DFT results

TiSnO4 [I-4m2] / PET-MAD-S 1.6 (machine-learned potential) / conventional cell volume (12 atoms): 151.4 Å³ / volume per atom: 12.61 Å³
Sc7Zn3B10 [Amm2] / r²SCAN / unit-cell volume: 477.6 Å³ / number of formula units Z: 2
ZnRb2GeSe4 [P4_2/mcm] / PBEsol / cell volume V: 419.7 Å³ / number of atoms in the cell: 16
TiBr2Cl [P1] / rVV10 / conventional cell volume: 208.3 Å³ / number of atoms in the cell: 8 / volume per atom: 26.04 Å³
CsNa3BaO3 [Imm2] / r²SCAN / volume of the unit cell: 311.8 Å³ / number of atoms in the cell: 16 / volume per atom: 19.49 Å³
Zr4C3N [Pm-3m] / PBEsol / unit cell volume (Z = 1): 99.59 Å³ / volume per atom: 12.45 Å³
molybdenum mononitride (MoN) [I4/mmm] / PBE+D3(BJ) / conventional cell volume (8 atoms): 91.45 Å³
NiFe3B4 [Imm2] / r²SCAN (remark: doubtful) / volume of the unit cell: 127.5 Å³ / number of formula units Z: 2
Ca2TeCl2 [P-3m1] / r2SCAN+D3(BJ) / unit cell volume: 138.2 Å³ / number of formula units Z: 1
Pd2Ta [Immm] / optB88-vdW / unit cell volume (6 atoms): 95.07 Å³ / volume per atom: 15.85 Å³
Zn2MoO5 [C2] / CHGNet 0.3.0 (machine-learned potential) / unit cell volume (Z = 2): 204.1 Å³
HgTeSeS [C2/m] / HSE06+D3 / unit-cell volume: 426.6 Å³ / number of formula units Z: 4
Mg2NaRbP2 [P4mm] / PET-MAD-S 1.6+D3(BJ) (machine-learned potential) / volume of the unit cell: 145.9 Å³ / number of atoms in the cell: 6
BiSn3In2Au4Sb2 [I-42m] / LDA / volume of the unit cell (Z = 2): 596.7 Å³
Ti5O8 [Cmcm] / r2SCAN+U / volume of the unit cell: 625.6 Å³ / number of formula units Z: 4
TiSi2O6 [C222] / PBEsol / unit cell volume (Z = 2): 283.4 Å³
ZnMgS2 [Pmc2_1] / HSE06 / unit-cell volume (8 atoms): 170.2 Å³
GaPtYCa [Amm2] / PBEsol / unit cell volume (Z = 2): 183.1 Å³
TaBe8Cd31Te40 [P1] / r2SCAN+rVV10 / cell volume V (Z = 1): 2530 Å³
Sc2Au3Sb3 [Imm2] / r²SCAN / volume of the conventional unit cell: 396.8 Å³ / number of atoms in the cell: 16
Cu7InO4 [C2/m] / optB88-vdW / conventional cell volume: 351.6 Å³ / number of atoms in the cell: 24
In6CdZn2Y3 [C2/m] / MACE-MPA-0 (machine-learned potential) / volume of the unit cell (24 atoms): 567.7 Å³
TlAsSe3 [P2_1] / PBEsol / cell volume V: 277.5 Å³ / number of formula units Z: 2
SnPdPtMg [F-43m] / HSEsol / volume of the conventional unit cell: 261.1 Å³ / number of formula units Z: 4 / volume per atom: 16.32 Å³
AuMn2Ge [P4/mmm] / r²SCAN / cell volume V (Z = 1): 63.80 Å³
TlK2CsF4 [Cm] / LDA / conventional cell volume: 327.8 Å³ / number of atoms in the cell: 16
BiCa2SbO6 [R-3] / LDA / cell volume (hexagonal axes): 407.1 Å³ / number of formula units Z: 3
SiIn [P6_3mc] / PET-MAD-S 1.6 (machine-learned potential) / conventional cell volume: 107.3 Å³ / number of atoms in the cell: 4
MgCdZn2S4 [I-4] / rev-vdW-DF2 / unit-cell volume: 349.6 Å³ / number of formula units Z: 2 / volume per atom: 21.85 Å³
AgCu3Nb2 [P-6m2] / HSE06 / unit cell volume (6 atoms): 87.28 Å³
AlCuZr [Imma] / r2SCAN+rVV10 / cell volume (12 atoms): 193.4 Å³ / volume per atom: 16.11 Å³
PZT 50/50 (Pb2ZrTiO6) [P4/mmm] / PBE / conventional cell volume (10 atoms): 135.9 Å³